First-principles data

Ti4N [Cmmm] was studied in SCAN+rVV10, where its unit cell volume equals 144.8 Å³ and its number of formula units Z equals 2.

ZrVAl2 [P4/mmm] was studied in MACE-MPA-0 (machine-learned potential), where its unit cell volume (4 atoms) equals 66.77 Å³.

triclinic LaFeO2(O2) [No. 2] was studied in r2SCAN+U, where its unit cell volume equals 77.88 Å³ and its number of atoms in the cell equals 6.

Within HISS+SOC, trigonal Pb3Hg2ZnS6 [No. 156] is found to have a unit cell volume of 344.2 Å³, a number of formula units Z of 1 and a volume per atom of 28.68 Å³.

tetragonal YTaRu2 [No. 123] was studied in DFT (r2SCAN), where its unit cell volume (Z = 1) equals 70.28 Å³.

Within DFT (PBE), rhombohedral BaPbF2Br2 [No. 166] is found to have a unit cell volume (hexagonal axes) of 544.4 Å³ and a number of formula units Z of 3.

rhombohedral KNiP3O9 [No. 146] was studied in DFT (PBE), where its unit cell volume (hexagonal axes) equals 640.9 Å³ and its number of formula units Z equals 3.

LiScC [F-43m] was studied in DFT (r2SCAN), where its unit cell volume (12 atoms) equals 150.4 Å³.

Within r2SCAN+rVV10, monoclinic yttrium monobromide [No. 12] is found to have a unit cell volume (Z = 8) of 453.1 Å³.

BaCoO2 [P3121] was studied in DFT (PBEsol), where its unit cell volume (12 atoms) equals 188.6 Å³ and its volume per atom equals 15.72 Å³.

tetragonal Ni7CuN2 [No. 123] was studied in SevenNet-l3i5 (machine-learned potential), where its unit cell volume equals 102.3 Å³, its number of atoms in the cell equals 10 and its volume per atom equals 10.23 Å³.

monoclinic Cd4TeSe2S [No. 6] was studied in PET-OMAD-S+D3(BJ) (machine-learned potential), where its unit cell volume equals 221.6 Å³ and its number of formula units Z equals 1.

La2Co4ZnGe3 [P-4m2] was studied in DFT (r2SCAN), where its unit cell volume (10 atoms) equals 166.7 Å³.

Within r2SCAN+rVV10, MnSO4 [Cmcm] is found to have a unit cell volume of 283.7 Å³ and a number of formula units Z of 4.

Within r2SCAN+D3(BJ), monoclinic As2OSe2 [No. 4] is found to have a unit cell volume (Z = 2) of 219.9 Å³.

Within DFT (r2SCAN), CrReO4 [P-43m] is found to have a unit cell volume (Z = 1) of 83.76 Å³.

B1 magnesium selenide was studied in DFT (PBEsol), where its unit cell volume (Z = 4) equals 161.7 Å³.

Within DFT (r2SCAN), trigonal Li3Hf2ZrIr3Si3 [No. 156] is found to have a unit cell volume of 175.3 Å³ and a number of formula units Z of 1.

rhombohedral ScCo2TaO6 [No. 146] was studied in hybrid DFT (HSE06) (remark: doubtful: the cells may be in different spin or electronic states, so their differences needn't come from the stated change), where its unit cell volume (hexagonal axes, Z = 3) equals 315.6 Å³.

Within DFT (PBEsol), tetragonal Ba2HfO4 [No. 139] is found to have a unit cell volume of 230.8 Å³, a number of atoms in the cell of 14 and a volume per atom of 16.49 Å³.

Within DFT (PBEsol), VPdGe [P-62m] (remark: not the ground state) is found to have a unit cell volume (Z = 3) of 131.2 Å³ and a volume per atom of 14.58 Å³.

Within PET-MAD-S 1.6+D3(BJ) (machine-learned potential), wurtzite indium monoarsenide is found to have a unit cell volume of 112.0 Å³, a number of formula units Z of 2 and a volume per atom of 28.01 Å³.

Within DFT (PBE), rhombohedral Cd2AsI [No. 160] is found to have a unit cell volume (hexagonal axes) of 437.4 Å³, a number of atoms in the cell of 12 and a volume per atom of 36.45 Å³.

Within r2SCAN+U, orthorhombic CuMnVO4 [No. 63] is found to have a unit cell volume of 323.7 Å³ and a number of atoms in the cell of 28.

Within DFT (PBEsol), tetragonal Hf3Pt3Ge2C [No. 119] is found to have a unit cell volume (18 atoms) of 325.2 Å³.

orthorhombic Mg2ScTaO6 [No. 25] was studied in MACE-MPA-0 (machine-learned potential), where its unit cell volume (Z = 1) equals 140.3 Å³.

Within DFT (PBE), KEuGeS4 [P21] is found to have a unit cell volume of 382.8 Å³ and a number of atoms in the cell of 14.

tetragonal KThTa2N5 [No. 123] was studied in DFT (r2SCAN), where its unit cell volume (9 atoms) equals 127.6 Å³.

Within DFT (r2SCAN), cubic Rh2CuSi [No. 225] is found to have a unit cell volume of 199.1 Å³ and a number of formula units Z of 4.

Within r2SCAN+rVV10, orthorhombic Ru6Pt6CuNi3 [No. 42] is found to have a unit cell volume of 860.2 Å³ and a number of atoms in the cell of 64.

Within DFT (r2SCAN), hexagonal Tb3Ni13B2 [No. 191] is found to have a unit cell volume of 225.4 Å³ and a number of formula units Z of 1.

Within SevenNet-l3i5 (machine-learned potential), monoclinic ordered Cd0.25Zn0.75O [No. 8] is found to have a unit cell volume of 431.4 Å³, a number of atoms in the cell of 32 and a volume per atom of 13.48 Å³.